Simulation summary

r²SCAN gives BaSr3Ti2Ge2O12 (P4/mmm) a unit cell volume of 233.8 Å³ and a number of atoms in the cell of 20.

HSEsol predicts that PrLuSe3 (Cmcm) has a unit cell volume of 511.8 Å³, a number of formula units Z of 4 and a volume per atom of 25.59 Å³.

PET-OMAD-S+D3(BJ) (machine-learned potential) gives Ag4Cd2SiGeS8 (Pm) a unit cell volume of 338.2 Å³ and a number of formula units Z of 1.

r2SCAN+rVV10 predicts that RaSeS (P-1) has a unit cell volume of 200.8 Å³, a number of formula units Z of 2 and a volume per atom of 33.47 Å³.